Calculations on GaGe3La2Zn4 (P-4m2) with r²SCAN yield a reflectivity at 450 nm of 57 %, a reflectivity at 550 nm of 56 %, a reflectivity at 633 nm of 56 % and a reflectivity at 650 nm of 57 %. Calculations on Cu2Hf3Zn4 (C2/m) with r²SCAN yield a reflectivity at 450 nm of 43 %, a reflectivity at 550 nm of 51 %, a reflectivity at 633 nm of 56 % and a reflectivity at 650 nm of 57 %. With r²SCAN, we obtain for Al5Mg (P1) a reflectivity at 450 nm of 92 %, a reflectivity at 550 nm of 92 %, a reflectivity at 633 nm of 92 % and a reflectivity at 650 nm of 92 %. With r²SCAN, we obtain for CaPd6Zr (P4/mmm) a reflectivity at 450 nm of 58 %, a reflectivity at 550 nm of 62 %, a reflectivity at 633 nm of 56 % and a reflectivity at 650 nm of 54 %. With r²SCAN, we obtain for Ge4NiSr2Zn3 (P-4m2) a reflectivity at 450 nm of 51 %, a reflectivity at 550 nm of 45 %, a reflectivity at 633 nm of 50 % and a reflectivity at 650 nm of 52 %. With r²SCAN, we obtain for Ge2RhZn2 (C2/m) a reflectivity at 450 nm of 57 %, a reflectivity at 550 nm of 60 %, a reflectivity at 633 nm of 62 % and a reflectivity at 650 nm of 62 %. With r²SCAN, we obtain for B4PuZr (P6/mmm) a reflectivity at 450 nm of 47 %, a reflectivity at 550 nm of 49 %, a reflectivity at 633 nm of 51 % and a reflectivity at 650 nm of 51 %. Calculations on AlBiGa (P-1) with r²SCAN yield a reflectivity at 450 nm of 74 %, a reflectivity at 550 nm of 74 %, a reflectivity at 633 nm of 75 % and a reflectivity at 650 nm of 75 %.